Calculated properties

Formula  Symmetry  Functional  Result
Mg1 O4 Ru1  P2₁/c  r2SCAN  elastic constant C46 -45.6 GPa
Ca5 Ge2 Te2  Cmce  r2SCAN+rVV10  elastic constant C44 34.0 GPa; elastic constant C55 33.2 GPa; elastic constant C66 25.5 GPa
Au8 Sc1 Zn2  C2/m  r2SCAN  elastic constant C44 47.2 GPa; elastic constant C55 19.8 GPa; elastic constant C66 51.9 GPa; elastic constant C15 1.3 GPa; elastic constant C25 3.5 GPa; elastic constant C35 -3.6 GPa
Ge2 Mo1 Ti2  P4/mbm  r2SCAN  elastic constant C11 267 GPa; elastic constant C12 189 GPa; elastic constant C13 96.7 GPa; elastic constant C33 245 GPa; elastic constant C44 117 GPa; elastic constant C66 108 GPa